Calculated properties

Calculations on copper(II) hydrogen selenite (space group P21/c, no. 14) with r2SCAN+rVV10 yield an energy above the convex hull of 0.0 meV/atom, a cohesive energy of 3.74 eV/atom and a calculated density of 3.97 g/cm^3.

With r²SCAN, we obtain for K2Li2HfSe4 (space group C2/m, no. 12) an energy above the convex hull of 0.0 meV/atom, a cohesive energy of 3.90 eV/atom, a calculated density of 4.47 g/cm^3 and an E_form (SOC) of -1.527 eV/atom.

With r2SCAN+U, we obtain for Cu2MnF8 (space group I-42m, no. 121) an energy above the convex hull of 117 meV/atom and a calculated density of 4.85 g/cm^3.

With r2SCAN+rVV10, we obtain for Rb2Sm2PaTe6 (space group C2/m) (remark: 4f levels left out) an energy above the convex hull of 12 meV/atom, a calculated density of 5.43 g/cm^3, a total moment (4f moments not included) of 1 μB per formula unit and an E_form (SOC) of -1.468 eV/atom.

Calculations on K2Ba2NpO6 (space group C2/m) with r2SCAN+U yield an energy above the convex hull of 46 meV/atom and a calculated density of 4.88 g/cm^3.

Calculations on C10H13N3O3 (space group P-1, no. 2) with r2SCAN+rVV10 yield an energy above the convex hull of 255 meV/atom, a cohesive energy of 4.71 eV/atom and a calculated density of 1.51 g/cm^3.

With r²SCAN, we obtain for MgZnPdF6 (space group P-31c) an energy above the convex hull of 30 meV/atom, a cohesive energy of 3.98 eV/atom and a calculated density of 4.77 g/cm^3.

Calculations on NaIn2CrF6 (space group Fm-3m, no. 225) with r2SCAN+U yield an energy above the convex hull of 35 meV/atom and a calculated density of 4.67 g/cm^3.